Computed values

A Sᵢ center in hexagonal CdS (at the defect's most favorable μ limit) was studied in r2SCAN+rVV10 with HSE06 band edges, where its formation energy with Fermi level in mid gap equals 1.47 eV.
O vacancy in BaSn(PO4)2 (C2/m) (site 4i at 0.31 0 0.88, in the growth that favours it most) was studied in r2SCAN with HSE06 band edges (remark: further charges may be stable), where its formation energy with Fermi level in mid gap equals 1.46 eV.
A Si_Ga center in GaAlTe₃ (Cc, no. 9) (at the defect's most favorable μ limit) was studied in r2SCAN+rVV10 with HSE06 band edges (remark: further charges may be stable), where its formation energy with Fermi level in mid gap equals 0.84 eV.
Within r2SCAN+rVV10 with HSE06 band edges, a Li_Zn center in ZnBeTe₂ (Pmn2₁, no. 31) (at the defect's most favorable μ limit) is found to have a formation energy with Fermi level in mid gap of -0.41 eV.
An Al_Ge center in wurtzite-stannite Cu₂ZnGeS₄ (at the defect's most favorable μ limit) was studied in r2SCAN with HSE06 band edges, where its formation energy with Fermi level in mid gap equals 0.17 eV.
Pb-site Ce in Pb₂ZrTiO₆ (PZT 50/50) (R3m) (under growth conditions most conducive to the defect, on the 3a site at (0, 0, 0.5)) was studied in r2SCAN with HSE06 band edges (remark: further charges may be stable), where its formation energy with Fermi level in mid gap equals 0.29 eV.
O vacancy in SrBe3O4 (P-62c) (site 2d at 2/3 1/3 0.25, in the growth that favours it most) was studied in r2SCAN with HSE06 band edges (remark: further charges may be stable), where its formation energy with Fermi level in mid gap equals -0.45 eV.
Within r2SCAN with HSE06 band edges, interstitial H in Ba2Ca(BO3)2 (C2/m) (in the growth that favours it most) is found to have a formation energy with Fermi level in mid gap of 1.60 eV.
A Cuᵢ center in BiCu₃S₃ (P2₁2₁2₁, no. 19) (at the defect's most favorable μ limit) was studied in r2SCAN with HSE06 band edges, where its formation energy with Fermi level in mid gap equals 0.77 eV.
An Oᵢ center in K₂AgSb₃O₉ (Pn3̄, no. 201) (at the defect's most favorable μ limit) was studied in r2SCAN with HSE06 band edges (remark: further charges may be stable), where its formation energy with Fermi level in mid gap equals 2.72 eV.
Within r2SCAN with HSE06 band edges, a Se_S center in Ag₂B₂SeS₃ (C2, no. 5) (Wyckoff site 2b, x = 0, y = 0.3, z = 0.5, growth conditions minimizing the defect formation energy) is found to have a formation energy with Fermi level in mid gap of -0.05 eV.
Interstitial H in AuInS (P21/c) (in the growth that favours it most) was studied in r2SCAN with HSE06 band edges (remark: further charges may be stable), where its formation energy with Fermi level in mid gap equals 1.28 eV.